DFT results

We ran r2SCAN+rVV10 on an Al(100) [Fm-3m]/MgO(100) [Fm-3m] stack (remark: this method failed a lab check: work of separation) and found that its ideal work of separation is 0.549 J m-2.